DFT results

When a Ga_Zn center in stannite-type CuZn2InS4 (1/8 substitution) is calculated with DFT (r2SCAN), the substitution energy E_sub is 1.63 eV. When CaLaSi4 (I-4m2, tetragonal) is calculated with DFT (r2SCAN), the E_form is -0.57 eV atom⁻¹. When HfPd6Ag (P4/mmm, tetragonal) is calculated with OFR2, the near-Fermi-level density of states (DOS, window half-width ≈ 0.4 eV) is 0.785 states/eV per atom. We ran DFT (r2SCAN) on Pd4Cu2Au5 (C2/m, monoclinic) and found that its L* is 81, its CIELAB red-green coordinate a* is 1, its b* value is 5 and its metric chroma C*ab is 5. When the (210) surface of NaH (Fm-3m) (ending in NaH over NaH) is calculated with DFT (r2SCAN), the specific surface energy is 0.41 J m⁻². We ran DFT (r2SCAN) on Mn3Pd3Au2 (Cmmm, orthorhombic) (remark: metallic, and in good metals electrons carry most of the heat) and found that its K/G is 2.47, its longitudinal acoustic velocity is 4.34 km s⁻¹, its shear wave velocity is 2.22 km s⁻¹, its average acoustic velocity is 2.49 km s⁻¹, its Debye temperature θD is 297 K and its κ_min is 0.79 W/m·K. We ran DFT (r2SCAN) on Ti5VS10 (P-1) and found that its compression modulus is 57 GPa. When Sc2AlSn2 (Immm, orthorhombic) is calculated with DFT (r2SCAN), the cell volume per atom is 22.5 Å³ per atom. We ran r2SCAN+U on Fe2(CO3)3 (R3, rhombohedral) and found that its elastic shear modulus is 29.3 GPa, its modulus of elasticity in tension is 75.2 GPa, its transverse contraction ratio is 0.28, its volumetric mass density is 2.91 g/cm^3, its bulk modulus B is 58.1 GPa and its universal anisotropy index A^U is 0.40. When P-4m2 Ga2AsP(001) [zincblende (100)] on I-42d ZnGeP2(100), fit 4 is calculated with hybrid DFT (HSE06) (remark: not checked against measurements), the hole barrier from Ga2AsP into ZnGeP2 is 0.21 eV and the electron barrier from ZnGeP2 into Ga2AsP is 0.11 eV. When RbBaAlTe3 (Cmcm, orthorhombic) is calculated with r2SCAN+rVV10, the hull distance is 76 meV per atom, the atomization energy per atom is 3.66 eV atom⁻¹, the volumetric mass density is 4.33 g/cm^3 and the formation energy with SOC is -1.266 eV atom⁻¹. When monolayer antimonene contacted by Pd(111) is calculated with r2SCAN+rVV10 (remark: the sheet didn't stay whole), the unrelaxed W_sep is 2.05 J m⁻², the monolayer–substrate separation is 2.26 Å, the contact work function is 5.36 eV and the vacuum-level shift ΔE_vac upon sheet adsorption is -0.826 eV. We ran DFT (r2SCAN) on Tl2AgNp3O12 (R-3m, rhombohedral) and found that its density of states effective mass for electrons is 18 m₀, its effective density of states at the conduction band edge at room temperature is 2e+21 cm⁻³, its spacing of the two lowest CBs is 0.01 eV, its effective mass of holes is 3.6 m₀, its hole density-of-states effective mass is 4.8 m₀ and its valence band effective density of states Nv at room temperature is 2.7e+20 cm⁻³. When LiNi6O6F (I4/mmm, tetragonal) is calculated with hybrid DFT (HSE06), the largest unsigned sphere-projected magnetic moment among nickel sites is 1.68 μ_B. When Na8ZnMn2O3F8 (P3m1, trigonal) is calculated with r2SCAN+U, the maximum local magnetic moment is 3.97 μ_B and the lowest energy among non-FM spin configurations, referenced to FM is -163 meV per magnetic atom. We ran DFT (r2SCAN) on K2HAsO4·6H2O (Cc, monoclinic) and found that its hull distance is 0.0 meV per atom, its atomization energy per atom is 3.69 eV atom⁻¹ and its volumetric mass density is 2.00 g/cm^3.